First-principles data

| compound | space group | method | result |
|---|---|---|---|
| Pd14AgGe | Amm2 | r²SCAN | plasma frequency 3.33 eV; rms electron group velocity at EF 2.36 ×10⁵ m/s; ρ0 × λ 12.6 ×10⁻¹⁶ Ω m²; minimum unscreened plasma frequency 2.68 eV; largest principal value of ωp 3.75 eV; ρλ product along the best axis 10.0 ×10⁻¹⁶ Ω m² |
| Ti2SiN4 | Pbam | r²SCAN | average volume per atom 9.0 A^3/atom |